Calculated properties

LaThTaN₄ (I4mm, No. 107) by r²SCAN → electrons per atom (filled shells, Th 5f) 0.6, band centre from the valence band top (filled shells, Th 5f) -1.97 eV, electrons per atom (filled shells, Ta 5d) 2.6, band centre from the valence band top (filled shells, Ta 5d) -4.01 eV, electrons per atom (filled shells, N 2p) 4.0, band centre from the valence band top (filled shells, N 2p) -2.56 eV